Calculated properties

Within DFT-r2SCAN, PtScZnZr [Pmmm, No. 47] is found to have an ε′(633 nm) of -4.3 and an ε_2 at 633 nm of 16.

Within DFT-r2SCAN, Mg8ZnIn2 [Immm] is found to have an ε′(633 nm) of -31 and an ε_2 at 633 nm of 34.